Crystal	Space group	Theory	d_interlayer (bulk) [Å]	Closest interlayer contact distance [Å]
Ba4PtN	C2/m	r2SCAN+rVV10	7.48	4.89
SrV2O2F8	C2/m	r2SCAN+rVV10	6.47	2.72